Computed values

At the HSE06 level, antisite Si on the O site in glassy LaSiO (atomic ratio La:Si:O = 18.2:18.2:63.6) (remark: this method failed its lab check; a learned potential made the glass) shows a σ of ε(+2/+1) − E$_{VBM}$ over sites of 0.69 eV, a σ of ε(+1/0) − E$_{VBM}$ over sites of 0.26 eV, a σ of ε(0/-1) − E$_{VBM}$ over sites of 0.24 eV, a σ of ε(-1/-2) − E$_{VBM}$ over sites of 0.22 eV, a σ of ε(+2/0) − E$_{VBM}$ over sites of 0.40 eV and a σ of ε(0/-2) − E$_{VBM}$ over sites of 0.15 eV.